According to MACE-MPA-0+D3(BJ) (machine-learned potential), monoclinic GaAl3O6 (Cm, No. 8) has a unit cell volume of 196.8 Å³, a number of formula units Z of 2 and a volume per atom of 9.842 Å³.
At the PET-OMAD-S (machine-learned potential) level, rhombohedral CdO (R3m, No. 160) shows a unit cell volume (hexagonal axes, 18 atoms) of 291.4 Å³.
According to PBEsol, tetragonal Sn4CdSe5 (I4/m, No. 87) has a unit cell volume (Z = 2) of 510.4 Å³.
According to r2SCAN, Tb4Co2C3 (P2/m) has a unit cell volume (Z = 2) of 321.7 Å³.